trigonal Al₆As₅Sb (P3m1) was studied in PET-OMat-S+D3(BJ) (machine-learned potential), where its volume of the unit cell equals 285.1 Å³ and its number of formula units Z equals 1.
hexagonal LaYAl₆ (P6̄m2) was studied in r2SCAN meta-GGA, where its volume of the unit cell equals 168.2 Å³ and its number of formula units Z equals 1.